Calculated properties

compound & space group & system & method & remark & result & expt. \\
\hline
Sn$_3$Pd$_3$Mg$_2$ & P6$_3$/mcm, no. 193 & - & r2SCAN & - & energy above hull (E$_{hull}$) 103 meV per atom; E$_{coh}$ 3.65 eV atom⁻¹; DOS at E$_F$ 0.36 per eV per atom; unrenormalized Sommerfeld coefficient γ$_0$ 6.72 mJ/(mol K²); density ρ 7.66 g/cm³; ΔH$_f$ (incl. SOC) -0.451 eV atom⁻¹ & - \\
Bi$_4$Rh$_2$Ba$_3$ & C2/m, no. 12 & - & r2SCAN+rVV10 & - & energy above hull (E$_{hull}$) 54 meV per atom; E$_{coh}$ 3.91 eV atom⁻¹; DOS at E$_F$ 0.45 per eV per atom; unrenormalized Sommerfeld coefficient γ$_0$ 9.54 mJ/(mol K²); density ρ 8.56 g/cm³; ΔH$_f$ (incl. SOC) -0.723 eV atom⁻¹ & - \\
Pd$_2$NiO$_4$ & Cmmm, no. 65 & - & PBEsol+DMFT & - & electronic specific heat coefficient 42.189 mJ/(mol K²) & - \\
Hf2RhPt9 & P4/mmm & - & r2SCAN & - & energy above hull (E$_{hull}$) 43 meV per atom; E$_{coh}$ 6.52 eV atom⁻¹; DOS at E$_F$ 0.70 per eV per atom; unrenormalized Sommerfeld coefficient γ$_0$ 19.8 mJ/(mol K²); density ρ 19.46 g/cm³; ΔH$_f$ (incl. SOC) -0.726 eV atom⁻¹ & - \\
ScIrRuAs2 & F222 & - & PBEsol+DMFT & - & electronic specific heat coefficient 5.410 mJ/(mol K²) & - \\
Al$_3$NiIr$_2$Y$_3$ & P$\bar{6}$2m, no. 189 & - & PBEsol+DMFT & - & electronic specific heat coefficient 13.914 mJ/(mol K²) & - \\
LaBaSbO$_5$ & P2$_1$/c, no. 14 & - & PET-OMat, harmonic, at constant volume, on a structure that the potential relaxed and DFT didn't & - & harmonic phonon heat capacity at 298 K calculated with a machine-learned potential 164.8 J/(mol K) & - \\
Ni$_2$Sr$_3$O$_6$ & R$\bar{3}$c, no. 167 & - & r2SCAN+U & - & 50 K vibrational entropy 12 J/(mol K); 100 K vibrational entropy 55 J/(mol K); 200 K vibrational entropy 152 J/(mol K); 298 K vibrational entropy 233 J/(mol K); 600 K vibrational entropy 404 J/(mol K); 1000 K vibrational entropy 539 J/(mol K) & - \\
ZnPd$_2$Y$_3$ & P$\bar{3}$m1, no. 164 & - & r2SCAN & - & energy above hull (E$_{hull}$) 32 meV per atom; E$_{coh}$ 4.38 eV atom⁻¹; DOS at E$_F$ 0.59 per eV per atom; unrenormalized Sommerfeld coefficient γ$_0$ 8.34 mJ/(mol K²); density ρ 6.92 g/cm³ & - \\
MoW6Al & P4/mmm & - & PBEsol+DMFT & - & electronic specific heat coefficient 10.968 mJ/(mol K²) & - \\
Sr2InSn5 & Immm & - & r2SCAN & - & energy above hull (E$_{hull}$) 123 meV per atom; E$_{coh}$ 3.13 eV atom⁻¹; DOS at E$_F$ 0.44 per eV per atom; unrenormalized Sommerfeld coefficient γ$_0$ 8.24 mJ/(mol K²); density ρ 6.42 g/cm³; ΔH$_f$ (incl. SOC) -0.341 eV atom⁻¹ & - \\
ScNiC2 & Amm2 & - & PET-OMAD-S (machine-learned potential) & - & lowest zone-center optical phonon frequency (negative if imaginary) 219.1 cm-1; average linear CTE at 300 K 12.18 ppm/°C; heat-capacity-weighted average of the mode Grüneisen parameters at 300 K 1.897; C$_p$ at 300 K 74.48 J/(mol K); S at 298.15 K 71.16 J/(mol K) & - \\
CuSr$_2$O$_3$ & Immm, no. 71 & +1% [001] uniaxial strain & PBEsol+DMFT & doubtful: the run may have ended in a false, metastable or unconverged electronic or spin state & electronic specific heat coefficient 2.868 mJ/(mol K²) & - \\
AgCu$_3$ & C2/m, no. 12 & - & r2SCAN & - & energy above hull (E$_{hull}$) 75 meV per atom; E$_{coh}$ 3.56 eV atom⁻¹; DOS at E$_F$ 0.27 per eV per atom; unrenormalized Sommerfeld coefficient γ$_0$ 2.60 mJ/(mol K²); density ρ 9.57 g/cm³ & - \\
Al(SO₄)F & #15 & - & r2SCAN & - & constant-volume heat capacity (Cv, 50 K) 10.5 J/(mol K); constant-volume heat capacity (Cv, 100 K) 35.7 J/(mol K); constant-volume heat capacity (Cv, 200 K) 79.8 J/(mol K); constant-volume heat capacity (Cv, 298 K) 108.5 J/(mol K); constant-volume heat capacity (Cv, 600 K) 147.7 J/(mol K); constant-volume heat capacity (Cv, 1000 K) 163.8 J/(mol K) & - \\
Hf$_3$P$_2$ & Pnma, no. 62 & - & r2SCAN & - & energy above hull (E$_{hull}$) 0.0 meV per atom; E$_{coh}$ 6.43 eV atom⁻¹; DOS at E$_F$ 0.41 per eV per atom; unrenormalized Sommerfeld coefficient γ$_0$ 4.90 mJ/(mol K²); density ρ 11.08 g/cm³; ΔH$_f$ (incl. SOC) -1.264 eV atom⁻¹ & density 11.1 g/cm³ (X-ray) \\
GaBa$_2$SbAs & P2$_1$/m, no. 11 & - & r2SCAN+rVV10 & - & energy above hull (E$_{hull}$) 87 meV per atom; E$_{coh}$ 3.70 eV atom⁻¹; DOS at E$_F$ 0.42 per eV per atom; unrenormalized Sommerfeld coefficient γ$_0$ 4.90 mJ/(mol K²); density ρ 5.21 g/cm³; ΔH$_f$ (incl. SOC) -1.030 eV atom⁻¹ & - \\
trigonal LiKSO$_4$ & - & - & r2SCAN & - & constant-volume heat capacity (Cv, 50 K) 33.6 J/(mol K); constant-volume heat capacity (Cv, 100 K) 62.3 J/(mol K); constant-volume heat capacity (Cv, 200 K) 95.9 J/(mol K); constant-volume heat capacity (Cv, 298 K) 118.3 J/(mol K); constant-volume heat capacity (Cv, 600 K) 151.9 J/(mol K); constant-volume heat capacity (Cv, 1000 K) 165.2 J/(mol K) & - \\
Cu$_2$IrPt & Fm$\bar{3}$m, no. 225 & constrained to the PtAgCu$_2$ lattice & PBEsol+DMFT & - & electronic specific heat coefficient 16.132 mJ/(mol K²) & - \\
CaO & - & - & r2SCAN, quasi-harmonic to first order, at constant pressure, with the electrons' part, if any & - & r2SCAN isobaric heat capacity at 300 K 42.8 J/(mol K) & heat capacity 42.8 J/(mol K) (lime, 298 K) \\
InBe$_{31}$PTe$_{31}$ & P1, no. 1 & - & a learned potential, harmonic, at constant volume, without any electrons' part, on a structure that the potential relaxed and DFT didn't & - & harmonic phonon heat capacity at 298 K calculated with a machine-learned potential 1312 J/(mol K) & - \\
InZnTi$_4$O$_2$ & P$\bar{6}$m2, no. 187 & -2.4% (10$\bar{1}$0) biaxial strain & PBEsol+DMFT & - & electronic specific heat coefficient 18.904 mJ/(mol K²) & - \\
Bi2W2O9 & Pbcn & - & r2SCAN & - & 50 K vibrational entropy 30 J/(mol K); 100 K vibrational entropy 90 J/(mol K); 200 K vibrational entropy 202 J/(mol K); 298 K vibrational entropy 292 J/(mol K); 600 K vibrational entropy 486 J/(mol K); 1000 K vibrational entropy 644 J/(mol K) & - \\
VY$_2$AsO$_8$ & I$\bar{4}$m2, no. 119 & - & PBEsol & - & direction-averaged optical dielectric constant 3.970; average linear CTE at 300 K 3.942 ppm/°C; heat-capacity-weighted average of the mode Grüneisen parameters at 300 K 0.677; C$_p$ at 300 K 223.4 J/(mol K); S at 298.15 K 230.2 J/(mol K); n$_∞$ (orientational average) 1.992 & - \\
TaTi$_8$ & I4/mmm, no. 139 & (110) slab, 12.2 Å thin film & PBEsol+DMFT & - & electronic specific heat coefficient 69.561 mJ/(mol K²) & - \\
Cd$_2$MgS$_3$ & Immm, no. 71 & - & PET-OMAD-S (machine-learned potential) & - & lowest zone-center optical phonon frequency (negative if imaginary) 74.78 cm-1; average linear CTE at 300 K 19.08 ppm/°C; heat-capacity-weighted average of the mode Grüneisen parameters at 300 K 2.200; C$_p$ at 300 K 146.40 J/(mol K); S at 298.15 K 208.38 J/(mol K) & - \\
RhEuRa$_2$O$_6$ & Fm$\bar{3}$m, no. 225 & - & r2SCAN & - & energy above hull (E$_{hull}$) 0.0 meV per atom; E$_{coh}$ 5.07 eV atom⁻¹; DOS at E$_F$ 0.29 per eV per atom; unrenormalized Sommerfeld coefficient γ$_0$ 6.8 mJ/(mol K²); density ρ 8.70 g/cm³; ΔH$_f$ (incl. SOC) -2.325 eV atom⁻¹ & - \\
AuPdGdSi$_2$ & I$\bar{4}$m2, no. 119 & - & r2SCAN & - & energy above hull (E$_{hull}$) 0.0 meV per atom; E$_{coh}$ 4.97 eV atom⁻¹; DOS at E$_F$ 0.30 per eV per atom; unrenormalized Sommerfeld coefficient γ$_0$ 3.55 mJ/(mol K²); density ρ 9.65 g/cm³; ΔH$_f$ (incl. SOC) -0.807 eV atom⁻¹ & - \\
MgCu3 & Pm-3m & - & r2SCAN & - & energy above hull (E$_{hull}$) 71 meV per atom; E$_{coh}$ 3.37 eV atom⁻¹; DOS at E$_F$ 0.30 per eV per atom; unrenormalized Sommerfeld coefficient γ$_0$ 2.80 mJ/(mol K²); density ρ 6.90 g/cm³ & - \\
Fe2CrCSn & P4/mmm & +2% biaxial strain in the (001) plane & PBEsol+DMFT & - & electronic specific heat coefficient 68.35 mJ/(mol K²) & - \\
KSrNb2O6F & Immm & - & r2SCAN & - & constant-volume heat capacity (Cv, 50 K) 45 J/(mol K); constant-volume heat capacity (Cv, 100 K) 110 J/(mol K); constant-volume heat capacity (Cv, 200 K) 185 J/(mol K); constant-volume heat capacity (Cv, 298 K) 219 J/(mol K); constant-volume heat capacity (Cv, 600 K) 256 J/(mol K); constant-volume heat capacity (Cv, 1000 K) 267 J/(mol K) & - \\
BiSn$_5$Mg$_6$ & Immm, no. 71 & - & r2SCAN & - & energy above hull (E$_{hull}$) 142 meV per atom; E$_{coh}$ 2.48 eV atom⁻¹; DOS at E$_F$ 0.40 per eV per atom; unrenormalized Sommerfeld coefficient γ$_0$ 11.4 mJ/(mol K²); density ρ 5.46 g/cm³; ΔH$_f$ (incl. SOC) -0.065 eV atom⁻¹ & - \\